First-principles data

Within r2SCAN, Ni2Pd5Pt2 in C2/m is found to have a magnetization of 0.39 T and a P(EF) of -56 %.
Within r2SCAN, Mo2Mn4Ga3C3 in C2/c is found to have a shortest Mo–C bond length of 2.03 angstrom, a shortest Mn–C bond length of 2.04 angstrom and a shortest Mn–Ga bond length of 2.65 angstrom.
Sr3GaP3 in Cmce was studied in r²SCAN with spin–orbit coupling (remark: The undoped crystal's own electrons and holes change the coefficient by 10 μV/K or more up to 10¹⁸ per cm³ at 900 K, and the second set's often at heavier doping and lower temperature too. Those values hang on the gap, and on giving electrons and holes the same relaxation time. r2SCAN usually makes a gap too narrow. HSE06 gives these bands a gap of 1.37 eV), where its undoped Seebeck coefficient at 600 K equals -268 uV/K and its undoped Seebeck coefficient at 900 K equals -258 uV/K.
K3ZnH5 in I4/mcm was studied in r2SCAN, where its theoretical Eg^dir equals 4.21 eV.
CoPt2Sn4 in R-3m was studied in r2SCAN, where its electric field gradient (EFG) Vzz at cobalt nuclei equals 3.05 ×10²¹ V/m², its Co-site field-gradient asymmetry parameter equals 0.86, its absolute value of the nuclear quadrupole coupling constant of cobalt equals 31.0 MHz and its maximum cobalt nuclear quadrupole resonance (NQR) frequency equals 6.11 MHz.
Within r²SCAN+U+rVV10, NiOBr in P4/nmm is found to have an Im ε_inter at ħω = 0.5 eV of 4.7, an Im ε_inter at ħω = 0.75 eV of 5.3, an Im ε_inter at ħω = 1 eV of 4.6, an Im ε_inter at ħω = 1.25 eV of 0.57, an Im ε_inter at ħω = 1.5 eV of 0.29 and an Im ε_inter at ħω = 2 eV of 0.28.
GaPSe2S2 in P222 was studied in r²SCAN+rVV10, where its elastic constant C11 equals 73.2 GPa, its elastic constant C12 equals -0.2 GPa, its elastic constant C13 equals 9.9 GPa, its elastic constant C22 equals 56.2 GPa, its elastic constant C23 equals 6.1 GPa and its elastic constant C33 equals 12.1 GPa.
Within r2SCAN, ScAuGa in Pnma is found to have an enthalpy of formation of -0.80 eV per atom.